Calculated properties

compound & space group & method & result \\
\hline
SnCN$_{2}$H$_{5}$I$_{3}$ & Amm2 & PET-MAD-S 1.6 (machine-learned potential) & unit cell volume 512.9 Å³; number of formula units Z 2; volume per atom 21.37 Å³ \\
NaCl-type barium sulphide & - & DFT-LDA & unit-cell volume 248.0 Å³; number of formula units Z 4 \\